Calculated properties

DFT (PBEsol) run on Al1 Mn3 Ta2 in Cmmm finished: unit cell volume = 160.4 Å³, number of formula units Z = 2
DFT (r2SCAN) run on LaSc2S4Br in P4/mmm finished: unit cell volume = 236.1 Å³, number of formula units Z = 1, volume per atom = 29.51 Å³
DFT (PBEsol) run on Ge3 N8 Si3 in R-3m finished: unit cell volume (hexagonal axes) = 387.0 Å³, number of formula units Z = 3
rev-vdW-DF2 run on Ge2 S1 Se2 Sn2 Te1 in Cm finished: unit cell volume = 416.2 Å³, number of formula units Z = 2